- Zr₅RuSb₃ [P6₃/mcm, No. 193], 121Sb Mössbauer spectrum: r2SCAN meta-GGA δ_IS (Sb, rel. to InSb) 1.71 mm/s, antimony nuclear quadrupole coupling e²Qq -2.91 mm/s, electric field gradient V_zz at Sb 6.65 ×10²¹ V/m², antimony electric field gradient (EFG) asymmetry parameter 0.78